AuCl2IRb4 [P2/m] / r²SCAN+rVV10 / hole mass (along b) 1.2 m_e / hole mass (along a) 6.1 m_e
CuGa5Se8 [P-42m] / r2SCAN / volume 23.9 Å³/atom
YPd5In2 intermetallic [I4/mmm] / r2SCAN / permittivity at 633 nm (ε1) 1.7 / permittivity at 633 nm (ε2) 21
gadolinium chromium sulfide (GdCrS3) [Pnma] / r2SCAN / largest spin moment within a sphere 7.00 μB